Simulation summary

## Cu₃Al₅ (space group P6̄m2, No. 187)
optB86b-vdW results
cell volume V (Z = 1): 114.4 Å³

## Hf₂ZrO₃ (space group P6̄2m, No. 189)
DFT-r2SCAN results
cell volume V (12 atoms): 151.3 Å³

## Zr₆CB₅ (space group C2/m, No. 12)
DFT-PBEsol results
cell volume V (24 atoms): 337.9 Å³

## Ba2CuTe3 (space group P-6)
PBE+D3(BJ) results
cell volume V: 284.9 Å³
number of atoms in the cell: 6
volume per atom: 47.48 Å³

## Ga₂AlB₃N₂Sb₄ (space group Cm, No. 8)
DFT-r2SCAN results
cell volume V: 427.5 Å³
number of formula units Z: 2

## Ca2PdO2Cl2 (space group I4/mmm)
SevenNet-0 (machine-learned potential) results
cell volume V (Z = 2): 243.8 Å³

## Al₄NP₃ (space group R3m, No. 160)
GFN1-xTB (tight binding) results
cell volume V (hexagonal axes, 24 atoms): 465.5 Å³
volume per atom: 19.40 Å³

## rock-salt TiC (space group Fm-3m)
RPBE results
cell volume V: 82.91 Å³
number of atoms in the cell: 8

## FeMnCo2Ni8 (space group P-31m)
HSE12s results
cell volume V (Z = 1): 152.8 Å³
volume per atom: 12.74 Å³

## Sn₅Ge₂Si₃ (space group R3m, No. 160)
DFT (LDA) results
cell volume V (hexagonal axes): 793.4 Å³
number of atoms in the cell: 30

## PbSbF₉ (space group C2/c, No. 15)
optB86b-vdW results
cell volume V (44 atoms): 636.2 Å³

## T2-MgAl2C2 (space group P-3m1)
DFT-PBEsol results
cell volume V: 56.94 Å³
number of formula units Z: 1

## Sn₂S₃Te (space group Pmc2₁, No. 26)
DFT (LDA) results
cell volume V: 289.2 Å³
number of atoms in the cell: 12

## Hf₂TiZrN₄ (space group P2/m, No. 10)
DFT-HSE06 results
cell volume V: 89.25 Å³
number of formula units Z: 1

## Ti₂VSn (space group P4₂/mmc, No. 131)
DFT-r2SCAN results
cell volume V: 138.2 Å³
number of atoms in the cell: 8
volume per atom: 17.27 Å³

## Ca₃GaN₃ (space group R3m, No. 160)
DFT-r2SCAN results
cell volume V (hexagonal axes, 21 atoms): 352.2 Å³